crystal, symmetry, method, hull distance [meV per atom], cohesive energy (E_coh) [eV per atom], density of states at the Fermi level [per eV per atom], bare Sommerfeld coefficient [mJ/(mol K²)], calculated density [g/cm³]
La5CO4, "I4/m, No. 87", r2SCAN, 3, 6.40, 0.36, 8.4, 7.17
AgCu2AlSe4, "I-42m, No. 121", r2SCAN, 47, 3.47, 0.80, 15.12, 5.37